Calculated properties

Within DFT-r2SCAN, Ag2Au5 (C2/c) is found to have a 4d-projected local density of states at the Fermi level per eV per silver atom of 0.049 and a 5d-projected local density of states at the Fermi level per eV per gold atom of 0.079.